First-principles data

1. IrCo₂ (space group P6̄m2, #187), (112̄0) surface, 3.9-Å-thick slab: PBEsol+DMFT (remark: not the ground state) electronic specific-heat coefficient γ 98.46 mJ/(mol K²)
2. NbV2As (space group Cmcm), on the lattice of NbV2P: PBEsol+DMFT electronic specific-heat coefficient γ 7.932 mJ/(mol K²)
3. TiNb₂CN₂ (space group I4/mmm, #139): PBEsol+DMFT electronic specific-heat coefficient γ 5.412 mJ/(mol K²)
4. BaIrRhO6 (space group P312), at 2 GPa: PBEsol+DMFT electronic specific-heat coefficient γ 8.505 mJ/(mol K²)
5. ReFe₂In (space group Fm3̄m, #225): PBEsol+DMFT electronic specific-heat coefficient γ 80.72 mJ/(mol K²)
6. VMoNi8 (space group P4/m): PBEsol+DMFT electronic specific-heat coefficient γ 34.86 mJ/(mol K²)
7. IrCo₄ (space group I4/m, #87): PBEsol+DMFT electronic specific-heat coefficient γ 42.225 mJ/(mol K²)
8. RhPt (space group Pm3̄m, #221): PBEsol+DMFT electronic specific-heat coefficient γ 8.716 mJ/(mol K²)